First-principles data

Formula; Case; Theory; Zero-phonon line (ZPL) for hole capture at q = 0 [eV]; Relaxation energy E_rel (hole capture, initial charge 0) [eV]; Average phonon energy for hole capture in charge state 0 [meV]; Classical barrier height E_b for nonradiative h⁺ capture at q = 0 [eV]; Peak photon energy emitted if hole capture by the 0 charge state is radiative [eV]; Luminescence band width at room temperature for capture of a hole by the defect with charge 0 [eV]
paralaurionite (lead chloride hydroxide); carbon dopant on an oxygen site; r²SCAN+rVV10 with HSE06 band edges; 2.13; 1.10; 41; 0.24; 1.03; 0.62